- SbF5 in C2/c, No. 15, at 300 K: r2SCAN+rVV10 median mean free path of heat carriers 3.4 nm, κ-weighted median phonon speed 2.1 km s⁻¹, median lifetime of the phonons responsible for heat conduction 1.8 ps
- BeZnSi2P4 in I-4, at 300 K: r2SCAN meta-GGA median mean free path of heat carriers 500 nm, κ-weighted median phonon speed 3.9 km s⁻¹, median lifetime of the phonons responsible for heat conduction 100 ps
- olivine-type LiScSiO4, at 300 K: r2SCAN meta-GGA median mean free path of heat carriers 25 nm, κ-weighted median phonon speed 4.2 km s⁻¹
- orthorhombic Eu2TiO5, at 600 K: r2SCAN meta-GGA median mean free path of heat carriers 28 nm, κ-weighted median phonon speed 2.9 km s⁻¹, median lifetime of the phonons responsible for heat conduction 8.1 ps
- MnGa2SeS3 in P1, No. 1, at 600 K: r2SCAN meta-GGA median mean free path of heat carriers 53 nm, κ-weighted median phonon speed 2.5 km s⁻¹, median lifetime of the phonons responsible for heat conduction 20 ps
- Cu4MnSi2S7 in C2, at 300 K: r2SCAN meta-GGA median mean free path of heat carriers 160 nm, κ-weighted median phonon speed 3.0 km s⁻¹, median lifetime of the phonons responsible for heat conduction 43 ps
- ordered CaSe0.2S0.8 in C2/m, No. 12, at 600 K: r2SCAN meta-GGA median mean free path of heat carriers 17 nm, κ-weighted median phonon speed 3.0 km s⁻¹, median lifetime of the phonons responsible for heat conduction 5.5 ps
- BaZnCl4 in Pnna, No. 52, at 300 K: r2SCAN+rVV10 median mean free path of heat carriers 8.5 nm, κ-weighted median phonon speed 1.6 km s⁻¹, median lifetime of the phonons responsible for heat conduction 5.1 ps